{"formula": "Cl8Fe3Li", "sg": "C2/m", "xc": "r²SCAN+U+rVV10", "electron effective mass m* [m_e]": 16.00}
{"formula": "ordered Cd0.25Zn0.75Te", "sg": "P-43m", "case": "V_Zn, at the allowed chemical potentials that minimize its formation energy", "xc": "r²SCAN+rVV10 with HSE06 band edges", "remark": "further charges may be stable", "energy of defect formation with the Fermi level at the gap centre [eV]": 0.53}